With r2SCAN + spin-orbit coupling, we obtain for triclinic C18H24N6O6S2 (space group P-1, triclinic) a SOC-induced valence-band spin splitting of 0.00 meV, a VB spin-splitting coefficient α of 0.00 eV Å, an energy separation of the spin-split conduction bands of 0.00 meV and a CB spin-splitting coefficient α of 0.00 eV Å. Calculations on C11H9ClN2O4 (space group P-1) with r2SCAN + spin-orbit coupling yield a SOC-induced valence-band spin splitting of 0.00 meV, a VB spin-splitting coefficient α of 0.00 eV Å, an energy separation of the spin-split conduction bands of 0.00 meV and a CB spin-splitting coefficient α of 0.00 eV Å. Calculations on triclinic C14H14O2S2 (space group P-1, triclinic) with r2SCAN + spin-orbit coupling yield a SOC-induced valence-band spin splitting of 0.00 meV, a VB spin-splitting coefficient α of 0.00 eV Å, an energy separation of the spin-split conduction bands of 0.00 meV and a CB spin-splitting coefficient α of 0.00 eV Å. Calculations on BaLaBi2S6 (space group P21/c) with r2SCAN + spin-orbit coupling yield a SOC-induced valence-band spin splitting of 0.00 meV, a VB spin-splitting coefficient α of 0.00 eV Å, an energy separation of the spin-split conduction bands of 0.00 meV and a CB spin-splitting coefficient α of 0.00 eV Å.